Computed values

We ran r2SCAN+U on Ru₄Cu₃PrO₁₂ in Im-3 and found that its Ru site magnetic moment without 4f moments is 1.02 μB.